DFT results

Crystal; Symmetry; Method; Result
hexagonal La6ZnSn2; P-62m, hexagonal; r2SCAN; "states at the Fermi level per eV per atom of its element (La 5d) 0.81; states at the Fermi level per eV per atom of its element (La 4f) 0.088; states at the Fermi level per eV per atom of its element (Zn 3d) 0.017; states at the Fermi level per eV per atom of its element (Sn 5s) 0.013; states at the Fermi level per eV per atom of its element (Sn 5p) 0.17"
orthorhombic Mg11Cu4In9; Cmmm, orthorhombic; r2SCAN; "states at the Fermi level per eV per atom of its element (Cu 3d) 0.055; states at the Fermi level per eV per atom of its element (In 5s) 0.096; states at the Fermi level per eV per atom of its element (In 5p) 0.48"